DFT results

We ran r2SCAN with HSE06 band edges on Sn on In's site in InGa3O6 [P-1] (in the growth that favours it most) (remark: further charges may be stable) and found that its defect formation energy at mid-gap is -1.28 eV. When Fe vacancy in FeSbSe [P21/c] (in the growth that favours it most) is calculated with r2SCAN with HSE06 band edges, the defect formation energy at mid-gap is 0.94 eV. When the Al<sub>Sn</sub> defect in Cu<sub>2</sub>BeSnS<sub>4</sub> [I-42m, #121] (in the growth environment that most promotes this defect) is calculated with r2SCAN with HSE06 band edges, the defect formation energy at mid-gap is 0.33 eV.